{"formula": "orthorhombic V3O5B", "sg": "P21212, orthorhombic", "xc": "HSE06", "theoretical E_gap [eV]": 1.2}
{"formula": "orthorhombic lutetium(III) telluride", "sg": "Fddd, orthorhombic", "xc": "r²SCAN+rVV10", "theoretical E_gap [eV]": 0.8}
{"formula": "Pb2AlTaO6", "sg": "Pmm2", "xc": "HSE06", "theoretical E_gap [eV]": 2.5}
{"formula": "EuF3", "sg": "Pnma", "xc": "HSE06", "theoretical E_gap [eV]": 5.0}
{"formula": "cubic In2LiS3Cl", "sg": "P4332, cubic", "xc": "HSE06", "theoretical E_gap [eV]": 3.2}
{"formula": "orthorhombic Ga6Ni6Zr", "sg": "Immm, orthorhombic", "xc": "r2SCAN", "theoretical E_gap [eV]": 0.0}
{"formula": "tetragonal Ti2PbBaS6", "sg": "P4/mmm, tetragonal", "case": "1/1 superlattice", "xc": "r2SCAN", "theoretical E_gap [eV]": 0.0}
{"formula": "rhombohedral CsICl6", "sg": "R-3, rhombohedral", "case": "-3% (0001) biaxial strain", "xc": "r2SCAN", "theoretical E_gap [eV]": 2.6}